Computed values

honeycomb sodium iridate
functional: MS2
net spin moment: 0.2 μB/atom